compound, space group, method, result
magnesium ditelluride (MgTe2), #58, r²SCAN+rVV10, calculated least direct gap slope with log volume 1.55 eV; hydrostatic bulk modulus 41.6 GPa
Gd2BaSi3O10, #11, r²SCAN, calculated least direct gap slope with log volume -3.54 eV; log moment slope with log volume 0.01; hydrostatic bulk modulus 89.6 GPa
AgSbSiO5, #52, r²SCAN, calculated least direct gap slope with log volume -4.41 eV; hydrostatic bulk modulus 97.1 GPa